First-principles data

Within DFT-HSE06, a substitutional Cl impurity at the O site (Cl_{O}) in a-Nb2O5 (remark: this method missed its lab check; a learned potential made the glass) is found to have a 1σ site-to-site variation in the vertical trap level above EV, charge state change 0 to +1 of 0.34 eV and a 1σ site-to-site variation in the vertical trap level above EV, charge state change -1 to 0 of 0.28 eV.

A Si antisite on the N site (Si_{N}) in a-Si2N2O was studied in DFT-HSE06 (remark: this method missed its lab check in oxides; a learned potential made the glass), where its 1σ site-to-site variation in the vertical trap level above EV, charge state change +2 to +1 equals 0.56 eV, its 1σ site-to-site variation in the vertical trap level above EV, charge state change +1 to 0 equals 0.88 eV, its 1σ site-to-site variation in the vertical trap level above EV, charge state change 0 to +1 equals 0.46 eV, its 1σ site-to-site variation in the vertical trap level above EV, charge state change 0 to -1 equals 0.75 eV and its 1σ site-to-site variation in the vertical trap level above EV, charge state change -1 to 0 equals 0.33 eV.

A substitutional Ca impurity at the Ti site (Ca_{Ti}) in a-TiO2 was studied in DFT-HSE06 (remark: this method missed its lab check; a learned potential made the glass), where its 1σ site-to-site variation in the vertical trap level above EV, charge state change -1 to -2 equals 0.28 eV.

Within DFT-HSE06, interstitial Fe (Fe_{i}) in a-Ta2O5 (remark: this method missed its lab check; a learned potential made the glass; only 3 of 6 sites gave a value) is found to have a 1σ site-to-site variation in the vertical trap level above EV, charge state change +4 to +3 of 0.16 eV and a 1σ site-to-site variation in the vertical trap level above EV, charge state change 0 to +1 of 0.46 eV.

Interstitial Ag (Ag_{i}) in a-Si4N2O5 was studied in DFT-HSE06 (remark: this method missed its lab check in oxides; a learned potential made the glass; HSE06 spreads holes too much in silica), where its 1σ site-to-site variation in the vertical trap level above EV, charge state change +1 to 0 equals 0.26 eV, its 1σ site-to-site variation in the vertical trap level above EV, charge state change 0 to +1 equals 0.40 eV, its 1σ site-to-site variation in the vertical trap level above EV, charge state change 0 to -1 equals 0.35 eV and its 1σ site-to-site variation in the vertical trap level above EV, charge state change -1 to 0 equals 1.09 eV.

Electrons trapped by the film itself in a-HfO2 was studied in DFT-HSE06 (remark: this method missed its lab check; a learned potential made the glass; often inside a band), where its 1σ site-to-site variation in the vertical trap level above EV, charge state change -1 to -2 equals 0.11 eV.

Within DFT-HSE06, a substitutional P impurity at the O site (P_{O}) in a-La2O3 (remark: this method missed its lab check; a learned potential made the glass) is found to have a 1σ site-to-site variation in the vertical trap level above EV, charge state change 0 to +1 of 0.21 eV, a 1σ site-to-site variation in the vertical trap level above EV, charge state change 0 to -1 of 0.20 eV and a 1σ site-to-site variation in the vertical trap level above EV, charge state change -1 to 0 of 0.13 eV.